Simulation summary

beta-KSiH<sub>3</sub> was studied in r²SCANh, where its volume of the unit cell equals 316.8 Å³ and its number of formula units Z equals 4. MoTi5N6 in P4/mmm was studied in GFN1-xTB (tight binding), where its volume of the unit cell equals 110.3 Å³ and its number of formula units Z equals 1. Within OFR2, Mg2CdZn2Te5 in I-4m2 is found to have a volume of the unit cell (20 atoms) of 620.4 Å³ and a volume per atom of 31.02 Å³. ThCr2Si2-type SrCo<sub>2</sub>Si<sub>2</sub> in I4/mmm was studied in GGA-PBE, where its volume of the unit cell (Z = 2) equals 166.3 Å³. Within PBE+U, Ca<sub>3</sub>Fe<sub>2</sub>MnO<sub>8</sub> in P2<sub>1</sub> is found to have a volume of the unit cell of 337.1 Å³, a number of atoms in the cell of 28 and a volume per atom of 12.04 Å³. Within r²SCAN+U+rVV10, V3BO6 in Pnma is found to have a volume of the unit cell of 383.2 Å³, a number of atoms in the cell of 40 and a volume per atom of 9.580 Å³. CaLaSbTe in R3m was studied in r²SCAN, where its volume of the unit cell (hexagonal axes) equals 412.3 Å³, its number of atoms in the cell equals 12 and its volume per atom equals 34.36 Å³. Within rev-vdW-DF2, ordered Sn<sub>2.5</sub>Ge<sub>0.5</sub>C<sub>2</sub> in R3m is found to have a volume of the unit cell (hexagonal axes) of 551.5 Å³ and a number of atoms in the cell of 30. Ge2BiSbS5 in R3m was studied in DFT-LDA, where its volume of the unit cell (hexagonal axes, Z = 3) equals 587.7 Å³. VCu in Pmma was studied in r²SCAN, where its volume of the unit cell equals 49.20 Å³, its number of formula units Z equals 2 and its volume per atom equals 12.30 Å³. Within GGA-PBE, Cs<sub>5</sub>CoO<sub>4</sub> in I-4 is found to have a volume of the unit cell (20 atoms) of 741.2 Å³ and a volume per atom of 37.06 Å³. Ge<sub>2</sub>Si in I4/mcm was studied in r²SCAN, where its volume of the unit cell equals 211.7 Å³, its number of atoms in the cell equals 12 and its volume per atom equals 17.65 Å³. Sr<sub>2</sub>PdIn<sub>3</sub> in Cm was studied in r²SCAN, where its volume of the unit cell (12 atoms) equals 332.0 Å³. Within GGA-PBEsol, In<sub>4</sub>HfGeSi<sub>2</sub>O<sub>14</sub> in Cm is found to have a volume of the unit cell of 570.8 Å³, a number of formula units Z of 2 and a volume per atom of 12.97 Å³. ScPtIn in P-62m was studied in r²SCAN, where its volume of the unit cell equals 174.6 Å³ and its number of formula units Z equals 3. CsMgBeCl<sub>5</sub> in P1 was studied in GGA-PBEsol, where its volume of the unit cell (Z = 1) equals 228.3 Å³.